Calculated properties

DFT-r2SCAN run on Y4B3 in Cmcm finished: formation enthalpy = -0.36 eV atom⁻¹
DFT-PBEsol run on fluorite-type strontium chloride in Fm-3m finished: formation enthalpy = -2.57 eV atom⁻¹; vs observed: formation enthalpy = -828.4 kJ/mol (298 K)